Calculated properties

| formula | space group | system | theory | cubic force at classical thermal amplitudes (% of harmonic) | four-phonon scattering as a percentage of all scattering of heat-carrying phonons | percentage contribution of tunneling to thermal conductivity |
|---|---|---|---|---|---|---|
| ordered Ge₀.₅Si₀.₅ | C2/m, monoclinic | at 600 kelvin | r²SCAN | 21 | 10 | 1 |